* monoclinic C₂H₄N₂S₂ (space group P2₁/c, no. 14): PET-MAD-S 1.6+D3(BJ) (machine-learned potential) unit cell volume 240.6 Å³, number of atoms in the cell 20
* tetragonal K₂NaMnF₆ (space group I4/mmm, no. 139): r2SCAN+U unit cell volume (Z = 2) 284.6 Å³
* orthorhombic ordered LiCl₀.₈Br₀.₂ (space group Immm, no. 71): CHGNet 0.3.0+D3(BJ) (machine-learned potential) unit cell volume (20 atoms) 335.7 Å³, volume per atom 16.78 Å³
* trigonal AuAgCuIn (space group P3m1, no. 156): SevenNet-0 (machine-learned potential) unit cell volume (Z = 1) 71.56 Å³, volume per atom 17.89 Å³
* tetragonal AgGaTe₂ (space group I4̄2d, no. 122): r2SCAN-L unit cell volume 498.1 Å³, number of formula units Z 4
* monoclinic HfNbVSi₆ (space group P2, no. 3): DFT (PBE) unit cell volume 131.5 Å³, number of atoms in the cell 9, volume per atom 14.61 Å³
* Co2CuAl2 (space group P3m1): DFT (PBE) unit cell volume 66.57 Å³, number of atoms in the cell 5
* tetragonal Ta₃Nb₂Ag (space group P4/mmm, no. 123): SevenNet-l3i5 (machine-learned potential) (remark: doubtful: it relaxed to a cell whose proportions differ from the given one's by over 8%) unit cell volume 109.9 Å³, number of atoms in the cell 6